Simulation summary

Pd6Zn2Si (P-62m, hexagonal) | r²SCAN | nearest neighbours (Pd–Si) 2.38 Å | nearest neighbours (Pd–Zn) 2.64 Å
ditellurium iodide (Pnma, orthorhombic) | r2SCAN+rVV10 | nearest neighbours (Te–Te) 2.87 Å | nearest neighbours (Te–I) 3.09 Å
Co5Ni2Pt (Pmmn) | r²SCAN | nearest neighbours (Co–Co) 2.44 Å | nearest neighbours (Co–Ni) 2.44 Å | nearest neighbours (Ni–Pt) 2.52 Å
MgNi2Zn (P4/mmm) | r²SCAN | nearest neighbours (Mg–Ni) 2.54 Å | nearest neighbours (Ni–Zn) 2.54 Å
Ag5(PO4)Te (P4/nmm) | r²SCAN | nearest neighbours (P–O) 1.55 Å | nearest neighbours (Ag–O) 2.37 Å | nearest neighbours (Ag–Te) 2.70 Å
YRh2PdB (P4/mmm) | r²SCAN | nearest neighbours (Rh–B) 2.10 Å | nearest neighbours (Pd–B) 2.11 Å | nearest neighbours (Y–Pd) 2.96 Å
LaCuSe2 (P21/c, monoclinic) | r²SCAN | nearest neighbours (Cu–Se) 2.46 Å | nearest neighbours (La–Se) 2.98 Å
Ag8MnSe6 (Pmn21, orthorhombic) | r²SCAN | nearest neighbours (Mn–Se) 2.38 Å | nearest neighbours (Ag–Se) 2.53 Å